DFT results

1. Na$_3$Y(CO$_3$)$_3$ (Ama2, orthorhombic): r²SCAN number of 4d electrons per yttrium atom in filled states 1.1, normalized first moment of the occupied Y 4d projected density of states about the VBM -3.62 eV, number of 2p electrons per carbon atom in filled states 1.4, normalized first moment of the occupied C 2p projected density of states about the VBM -5.78 eV, number of 2p electrons per oxygen atom in filled states 4.8, normalized first moment of the occupied O 2p projected density of states about the VBM -2.95 eV
2. La$_4$Ru$_2$Pt intermetallic (Cc, monoclinic): r²SCAN number of 5d electrons per lanthanum atom in filled states 2.1, E$_F$-referenced center of mass of the occupied La 5d partial DOS -2.13 eV, number of 4f electrons per lanthanum atom in filled states 0.2, E$_F$-referenced center of mass of the occupied La 4f partial DOS -1.72 eV, number of 4d electrons per ruthenium atom in filled states 7.4, E$_F$-referenced center of mass of the occupied Ru 4d partial DOS -1.81 eV